First-principles data

HfO8TiZr2 (space group C222, No. 21); DFT-r2SCAN; unit cell volume (24 atoms): 324.4 Å³
SrPbHf2O6 (space group P4/mmm); SevenNet-0 (machine-learned potential); unit cell volume: 142.6 Å³; number of formula units Z: 1